According to r²SCAN, Hf2WCr3 (space group R-3m) has a magnetic moment of 0.0 Bohr magnetons per atom. At the r²SCAN level, monoclinic Sc4Bi2AsSe (space group P2/m, No. 10) shows a perceptual lightness L* of 70, a color coordinate a* of -2, a CIELAB yellow-blue coordinate b* of -3 and a chroma (C*_ab) of 4. According to r²SCAN, triclinic BaK2GeSSe3 (space group P1, No. 1) (at the lattice parameters of BaAg2GeSSe3) has a m_e* of 0.45 m0. At the optB88-vdW level, Sc6O (space group P-31m) (at 2 GPa) shows a mean atomic volume of 20 A^3/atom. According to r²SCAN, monoclinic KSbS2 (space group C2/c, No. 15) has a bulk modulus B of 19 GPa. At the r2SCAN+rVV10 level, orthorhombic BaAsF (space group Cmcm, No. 63) (remark: metallic, and in good metals electrons carry most of the heat) shows a Pugh ratio (K/G) of 1.86, a speed of sound (longitudinal) of 3.96 km s⁻¹, a sound velocity v_T (shear mode) of 2.22 km s⁻¹, a mean sound speed of 2.47 km s⁻¹, a Debye temperature of 256 K and a κ_ph,min of 0.57 W m-1 K-1. At the r2SCAN+rVV10 shifted to the HSE06 gap level, CaSnSe2 (space group P4/nmm) shows an index of refraction at 589 nm for light polarized perpendicular to the c-axis of 4.86 and a c-axis refractive index at 589 nm of 3.47. At the r²SCAN level, CrPt2Sn4 (space group R-3m) shows a principal EFG component V_zz at the Cr site of -6.06 ×10²¹ V/m², a chromium electric field gradient (EFG) asymmetry parameter of 0.00, a magnitude of e²qQ/h at the Cr site of 22.0 MHz and a frequency of the uppermost Cr NQR line of 11.0 MHz. According to r²SCAN, Ta2MnFe (space group P4/mmm) has an E_f of -0.1 eV atom⁻¹. At the HSE06 + spin-orbit coupling level, positive charge carriers (holes) in trigonal YAlWO6 (space group P-31c, No. 163) shows a 300 K Seebeck coefficient when doped to 1e+18 carriers per cubic centimeter of 743 μV K⁻¹, a 300 K Seebeck coefficient when doped to 1e+19 carriers per cubic centimeter of 545 μV K⁻¹, a 300 K Seebeck coefficient when doped to 1e+20 carriers per cubic centimeter of 347 μV K⁻¹ and a 300 K Seebeck coefficient when doped to 1e+21 carriers per cubic centimeter of 154 μV K⁻¹. According to r²SCAN, tetragonal Nb5Zn (space group P4/mmm, No. 123) has a nearest-neighbour bond length d(Nb–Zn) of 2.78 angstrom and a nearest-neighbour Nb–Nb distance of 2.83 angstrom. At the r2SCAN+U level, SrFePuO6 (space group P-31c) shows an on-site magnetic moment m_Fe of 3.96 Bohr magnetons, an on-site magnetic moment m_Pu of 1.21 Bohr magnetons and an on-site magnetic moment m_O of 0.05 Bohr magnetons. At the r²SCAN level, tetragonal Lu2CrO6 (space group I-42m, No. 121) shows a mean atomic volume of 13 A^3/atom. According to r2SCAN+rVV10 shifted to the HSE06 gap, orthorhombic Li4Ra3As4 (space group Immm, No. 71) has a refractive index extrapolated to infinite wavelength of 2.89, a high-frequency dielectric constant of 8.33, a refractive index n (λ = 589 nm) of 3.26, a Δn(λ → ∞) of 0.129, a 589 nm birefringence of 0.070 and an energy at which direct absorption first reaches 1 per micrometre of 1.60 eV. At the PBEsol+DMFT level, tetragonal HfTiGe (space group P4/nmm, No. 129) shows a largest long-lived d-shell local moment in the paramagnetic state of 0.282 Bohr magnetons, a maximum instantaneous local moment of a d shell of 1.658 Bohr magnetons and a quasiparticle mass enhancement factor m*/m_b of 1.224. According to r²SCAN, hexagonal ordered V2Ge0.5Si0.5C (space group P-6m2, No. 187) has a 11 component of the elastic stiffness tensor in Voigt notation of 315 GPa, a 12 component of the elastic stiffness tensor in Voigt notation of 135 GPa, a 13 component of the elastic stiffness tensor in Voigt notation of 161 GPa, a 33 component of the elastic stiffness tensor in Voigt notation of 335 GPa and a 44 component of the elastic stiffness tensor in Voigt notation of 186 GPa. According to r2SCAN+rVV10 shifted to the HSE06 gap, monoclinic KNpI6 (space group C2/m, No. 12) has a calculated excess of the optical onset over the energy gap of 0.23 eV, an energy at which direct absorption first reaches 10 per micrometre of 1.28 eV, an absorption coefficient at 589 nm from direct transitions of 15 per μm and a η_max of an ideal 0.5 μm thick solar cell (direct transitions only) of 7.8 %. According to r2SCAN+rVV10, rhombohedral HgHfCl6 (space group R-3, No. 148) has an E_f of -1.6 eV atom⁻¹. At the r2SCAN with HSE06 band edges level, the Al2O3–crystalline TaAlN2 interface, interfacial oxygen 4.5 nm⁻² (remark: a learned potential made the glass; doubtful) shows a hole Schottky barrier of 4.343 eV. According to r²SCAN, LaRhCuAl5 (space group Imm2) has a 44 component of the elastic stiffness tensor in Voigt notation of 52.3 GPa, a 55 component of the elastic stiffness tensor in Voigt notation of 58.9 GPa and a 66 component of the elastic stiffness tensor in Voigt notation of 77.5 GPa. At the r²SCAN level, tetragonal Sc2NiAu (space group P4/mmm, No. 123) shows a G-modulus of 39.4 GPa, an E of 106 GPa, a lateral contraction ratio ν of 0.35, a mass density of 8.20 g/cm^3, a K of 116 GPa and an elastic anisotropy (universal index) of 0.15. According to r2SCAN + spin-orbit coupling, positive charge carriers (holes) in monoclinic Ca2ZnF6 (space group P21/c, No. 14) (remark: The holes are so heavy that they may hop rather than move in bands, which the calculation assumes) has a 300 K Seebeck coefficient when doped to 1e+18 carriers per cubic centimeter of 831 μV K⁻¹, a 300 K Seebeck coefficient when doped to 1e+19 carriers per cubic centimeter of 633 μV K⁻¹, a 300 K Seebeck coefficient when doped to 1e+20 carriers per cubic centimeter of 434 μV K⁻¹ and a 300 K Seebeck coefficient when doped to 1e+21 carriers per cubic centimeter of 232 μV K⁻¹. According to r²SCAN, monoclinic ZnGa4Al2 (space group P21/m, No. 11) has a number of electrons in occupied 3d states per Zn atom of 9.9, a band center ε_3d − E_F of occupied Zn states of -7.78 eV, a number of electrons in occupied 4s states per Ga atom of 1.2, a band center ε_4s − E_F of occupied Ga states of -6.01 eV, a number of electrons in occupied 4p states per Ga atom of 2.1 and a band center ε_4p − E_F of occupied Ga states of -4.15 eV. According to r²SCAN, orthorhombic PtHfO4 (space group Cmmm, No. 65) has a magnetic moment of 0.0 Bohr magnetons per atom.